Simulation summary

optB86b-vdW predicts that Sr-åkermanite (Sr₂MgSi₂O₇) [P-42₁m, No. 113] has a unit cell volume of 333.4 Å³, a number of atoms in the cell of 24 and a volume per atom of 13.89 Å³.
MACE-MPA-0 (machine-learned potential) predicts that tetragonal Sr₂SnTiO₆ [P4/mmm, No. 123] has a volume of the conventional unit cell (10 atoms) of 130.4 Å³ and a volume per atom of 13.04 Å³.
vdW-DF3-opt2 gives orthorhombic Mg₃ZnSe₄ [Cmmm, No. 65] a volume of the conventional unit cell of 322.1 Å³ and a number of formula units Z of 2.
r2SCAN predicts that tetragonal Ta₃Mo₂Ni₂C₃ [I4/mmm, No. 139] has a volume of the unit cell (Z = 2) of 241.0 Å³.
PET-OMat-S (machine-learned potential) gives NiAgCu2In2 [P3m1] a volume of the unit cell of 94.67 Å³ and a number of formula units Z of 1.
PBEsol gives orthorhombic LaAg₂ [Imma, No. 74] a cell volume (Z = 4) of 279.1 Å³ and a volume per atom of 23.26 Å³.
r2SCAN gives alpha-ThSi2-type LaSi₂ a cell volume V (Z = 4) of 262.3 Å³.
HSE06 gives triclinic ordered Hf₀.₅Ti₀.₅O₂ [P-1, No. 2] a volume of the conventional unit cell of 129.8 Å³ and a number of atoms in the cell of 12.
HSE06+D3 predicts that ReB2-type RuB₂ [P6₃/mmc, No. 194] has a cell volume of 51.12 Å³, a number of atoms in the cell of 6 and a volume per atom of 8.520 Å³.
r2SCAN+rVV10 predicts that hexagonal NiTaP₂ [P6₃/mmc, No. 194] has a cell volume of 110.8 Å³ and a number of formula units Z of 2.
rigid-ion Morse (force field) gives orthorhombic GeZr₂O₆ [C222, No. 21] a unit cell volume (18 atoms) of 428.4 Å³ and a volume per atom of 23.80 Å³.
HSE06 predicts that rhombohedral Ca₃V₂O₈ [R-3m, No. 166] has a volume of the conventional unit cell (hexagonal axes) of 501.8 Å³ and a number of formula units Z of 3.
r2SCANh predicts that monoclinic SnGe₂₃O₄₈ [C2, No. 5] has a volume of the unit cell of 1973 Å³ and a number of formula units Z of 2.
r2SCAN predicts that cubic NiPbC [F-43m, No. 216] has a volume of the conventional unit cell of 185.8 Å³ and a number of atoms in the cell of 12.
LDA predicts that Sc2Hf6N7 [Fm-3m] has a conventional cell volume of 705.6 Å³ and a number of formula units Z of 4.
PET-OMat-S (machine-learned potential) predicts that triclinic FePdNi₂Pt [P1, No. 1] has a unit-cell volume (10 atoms) of 130.4 Å³.
MACE-MPA-0 (machine-learned potential) predicts that hexagonal AgMnO₂ [P6₃/mmc, No. 194] (remark: not the ground state) has a cell volume of 105.2 Å³ and a number of atoms in the cell of 8.
r2SCAN+D3(BJ) gives hexagonal WSTe [P-6m2, No. 187] a unit cell volume of 128.2 Å³ and a number of formula units Z of 2.
r2SCAN+rVV10 gives Hf3Se4 [I4132] a unit cell volume (56 atoms) of 1199 Å³ and a volume per atom of 21.41 Å³.
r2SCAN predicts that rhombohedral Ti₃Fe₂Sb₂ [R3m, No. 160] has a unit cell volume (hexagonal axes, 21 atoms) of 339.8 Å³ and a volume per atom of 16.18 Å³.
PET-OMat-S (machine-learned potential) predicts that Na3SbSeS3 [R3m] has a cell volume (hexagonal axes) of 595.8 Å³, a number of formula units Z of 3 and a volume per atom of 24.83 Å³.
r2SCAN predicts that monoclinic La₂ScZrAs₄ [P2/m, No. 10] has a cell volume V of 196.6 Å³ and a number of formula units Z of 1.
PBE predicts that triclinic Al₃InGa₂Sb₆ [P1, No. 1] has a cell volume of 372.9 Å³, a number of atoms in the cell of 12 and a volume per atom of 31.08 Å³.
SOGGA gives tetragonal LaNiGa₃ [I4mm, No. 107] a volume of the unit cell (Z = 2) of 180.6 Å³.